[r2SCAN+SOC] Mg6Zn4CdSi [Cmmm, #65] (remark: doubtful: it includes the strain energy of another functional's geometry): formation enthalpy = -0.02 eV atom⁻¹